Fm-3m KCl(110) on Cc Cu2GeSe3(010)
functional: r²SCAN+rVV10 with HSE06 band edges
ΔEv (KCl relative to Cu2GeSe3): -3.10 eV
ΔEc (KCl relative to Cu2GeSe3): 3.01 eV

ZnRhCoV [P4mm, tetragonal]
functional: r²SCAN
lightness (L*): 80
CIELAB red-green coordinate a*: 2
CIELAB b* (+ yellow, − blue): -2
CIE 1976 a,b chroma: 3

MgAl2O4 spinel [Fd-3m]
functional: r²SCAN
mass-specific heat capacity at room temperature: 0.818 kJ/(kg K)

ordered Al1.5Ga0.5SeSTe [P1, triclinic]
functional: r²SCAN
enthalpy of formation: -0.88 eV per atom

ZnCN2 [I-42d, tetragonal], calculated at 300 K
functional: r²SCAN
phonon thermal conductivity: 6.4 W/(m·K)
isotopically pure lattice thermal conductivity: 6.5 W/(m·K)
phonon thermal conductivity κph in grains of size 100 nm: 4.1 W/(m·K)
lattice contribution to the thermal diffusivity: 3.0 mm²/s
CV per unit volume: 2.10 MJ/(m³ K)
specific-heat-weighted anharmonic phonon linewidth in percent of frequency: 2.3

InRhIrTi [I-4m2, tetragonal], Sn-for-In substitution, substitution level 1/8
functional: HSE06
density of states within about 0.4 eV of the Fermi energy: 0.255 states/eV per atom

YbCdO2H2Br2 [P3m1, trigonal]
functional: r²SCAN+rVV10
DOS at EF with SOC: 0.64 per eV per atom

La–Sc–O glass (20 at.% La, 20 at.% Sc and 60 at.% O)
functional: r²SCAN+rVV10
remark: a learned potential made the glass
electronic contribution to the dielectric constant: 4.34
zero-frequency dielectric constant: 24.9